Calculated properties

HSE06+SOC predicts that OsPS (P2_1/c, No. 14) has an undoped Seebeck coefficient α at 900 K (scattering rate ∝ DOS) of -354 μV K⁻¹.
r²SCAN predicts that ScMnAsO (P4/nmm, No. 129) has an E above hull of 99 meV/atom, an atomisation energy per atom of 5.20 eV atom⁻¹ and a crystallographic density Dx of 5.14 g/cc.
r²SCAN gives the Rb2KAg9Au6 (11-22) surface (P6/mmm, No. 191) an E_surf of 0.7 J/m².
r2SCAN+U+rVV10 predicts that FeOCl (Pmmn, No. 59) has a spin contribution to the Fe magnetic moment of 3.89 μ_B.
r2SCAN+rVV10 predicts that PdS(110) covered by TlCl(110) has an interface separation energy of 0.37 J/m², a minimum distance across the interface d_min of 2.71 Å and an interface dipole of -0.58 eV.
r²SCAN predicts that Na3Ba7Pd2 (Cmmm, No. 65) has a formation energy from the elements of -0.2 eV atom⁻¹.
DD-RSH-CAM predicts that KSbO2 (C2/c) has a calculated fundamental gap at the DD-RSH-CAM level of 3.93 eV.
r²SCAN predicts that MnCuAuGa (F-43m) has an absorption cross section per particle volume (C_abs/V) for a small sphere immersed in water, 400 to 700 nm of 20 μm²/μm³ and an absorption cross section per particle volume (C_abs/V) for a small sphere immersed in water, 700 to 1350 nm of 5.4 μm²/μm³.
r2SCAN+rVV10 predicts that C14H13N3O4S2 (P-1, No. 2) has a nitrogen 2p occupation number per atom of 3.5, an occupied N 2p band centre relative to the VBM of -5.14 eV, a sulfur 3p occupation number per atom of 2.6 and an occupied S 3p band centre relative to the VBM of -4.84 eV.
HSE06 gives LuCu4Rh3(SO4)8 (C2/m, No. 12) a magnetization M of 0.0 μ_B/atom.
r²SCAN gives Hf10FeSnSb4 (I422, No. 97) a formation energy from the elements of -0.5 eV atom⁻¹.
r2SCAN+rVV10 gives Tb(0001) covered by NiSi2(111) an interface separation energy of 3.47 J/m², a minimum distance across the interface d_min of 2.68 Å and a contact potential difference Φ(NiSi2) − Φ(Tb) of 1.28 eV.
r²SCAN predicts that Li2EuHfF8 (I-4, No. 82) has a saturation magnetic polarisation Js of 0.56 T.
r²SCAN predicts that La2AuC2 (C2/c, No. 15) has an Im ε_inter at ħω = 0.5 eV of 30, an Im ε_inter at ħω = 0.75 eV of 33, an Im ε_inter at ħω = 1 eV of 24, an Im ε_inter at ħω = 1.25 eV of 17, an Im ε_inter at ħω = 1.5 eV of 13 and an Im ε_inter at ħω = 2 eV of 10.
r2SCAN+rVV10 with HSE06 band edges gives P312 SrGeTeO6(11-22) on R-3m GeSb2Te4(0001) a valence band step from GeSb2Te4 to SrGeTeO6 of -3.08 eV.
HSE06 predicts that CsRbAg2Br6 (I-4m2, No. 119) has a calculated VBM–CBM gap of 0.0 eV.
r²SCAN gives HfTa5Ru6 (Cmmm, No. 65) a mean Hf Bader volume of 12.7 Å³, a mean Ta Bader volume of 13.6 Å³ and a mean Ru Bader volume of 18.5 Å³.
r²SCAN predicts that ErCu3O2(SeO3)2Cl (Pmmn, No. 59) has a gravimetric heat capacity at constant volume (298 K) of 0.431 J/(g K).
r2SCAN+rVV10 predicts that amorphous Zr44Ge37Hf19 oxide (remark: a learned potential made the glass) has a dens. of 5.722 g/cc, an E of 102.605 GPa, a mean coordination of the cations of 5.595, an average nearest-neighbor bond length of 2.026 Å and a formation energy of -2.947 eV atom⁻¹.
r²SCAN gives YMgIr2Ga2 (P-3m1, No. 164) an absorption cross section per particle volume (C_abs/V) for a small sphere immersed in water, 400 to 700 nm of 18 μm²/μm³ and an absorption cross section per particle volume (C_abs/V) for a small sphere immersed in water, 700 to 1350 nm of 4.8 μm²/μm³.
r2SCAN+rVV10 gives the 2Ha-TaSe2 (0001) surface (outermost layer Se, subsurface Ta) a perpendicular relaxation of the outermost selenium atoms away from the slab's central plane of 0.00 Å.
r²SCAN gives Rh2Pd13 (P-1, No. 2) a magnetization M of 0.6 μ_B/atom.
r2SCAN+rVV10 gives Na3CaIn3Cl8 (R-3m, No. 166) an EFG Vzz (Na) of 0.139 ×10²¹ V/m², an asymmetry parameter of the electric field gradient at Na of 0.79, a modulus of the sodium nuclear quadrupole coupling e²Qq/h of 0.350 MHz, a highest NQR transition frequency for Na of 0.192 MHz, an EFG Vzz (Ca) of 0.31 ×10²¹ V/m² and an asymmetry parameter of the electric field gradient at Ca of 0.00.
HSE12 predicts that TiAg2Al (P4/mmm, No. 123) has a density of electronic states g(E) within roughly 0.2 eV on either side of the Fermi level of 0.343 states/eV per atom, a Hill shear modulus of 38.77 GPa, a Hill Young's modulus EH of 103.4 GPa, a C11 of 168.3 GPa, a C13 of 96.35 GPa and a C33 of 104.5 GPa.